When RbFe(SeO3)(SeO4) [R-3m] is calculated with r2SCAN+U, the bulk modulus is 22 GPa.